Computed values

In3 S6 Sb1 in #11 was studied in r2SCAN+rVV10, where its computed slope of the minimum direct gap vs. ln(V/V0) equals 0.02 eV and its bulk modulus equals 31.0 GPa.
lead orthoarsenate (Pb3(AsO4)2) in #14 was studied in r²SCAN, where its computed slope of the minimum direct gap vs. ln(V/V0) equals -1.21 eV and its bulk modulus equals 45.7 GPa.
Within r²SCAN, Ba1 Ga2 O14 P4 in #2 is found to have a computed slope of the minimum direct gap vs. ln(V/V0) of -5.45 eV and a bulk modulus of 63.0 GPa.
In2Te5(II) in C2/c was studied in r2SCAN+rVV10, where its computed slope of the minimum direct gap vs. ln(V/V0) equals 2.48 eV and its bulk modulus equals 18.4 GPa.
Within r2SCAN+rVV10, Ba3InP3 in Cmce is found to have a computed slope of the minimum direct gap vs. ln(V/V0) of 1.00 eV and a bulk modulus of 44.0 GPa.
Ca3 Co1 Ir1 O6 in #15 was studied in r2SCAN+U, where its computed slope of the minimum direct gap vs. ln(V/V0) equals 0.43 eV, its d(log moment)/d(log volume) equals 0.01 and its bulk modulus equals 127 GPa.
Within r2SCAN+U, As1 Fe1 O6 Sr2 in #225 is found to have a computed slope of the minimum direct gap vs. ln(V/V0) of -4.23 eV, a d(log moment)/d(log volume) of 0.00 and a bulk modulus of 177 GPa.
Ag1 F5 Fe1 in #15 was studied in r2SCAN+U, where its computed slope of the minimum direct gap vs. ln(V/V0) equals 0.95 eV, its d(log moment)/d(log volume) equals -0.05 and its bulk modulus equals 28.4 GPa.
F1 O4 P1 Sn1 in #62 was studied in r²SCAN, where its computed slope of the minimum direct gap vs. ln(V/V0) equals -3.99 eV and its bulk modulus equals 49.8 GPa.
Ca2 Se4 Sn1 Sr1 in #10 was studied in r2SCAN+rVV10, where its computed slope of the minimum direct gap vs. ln(V/V0) equals 0.30 eV and its bulk modulus equals 52.1 GPa.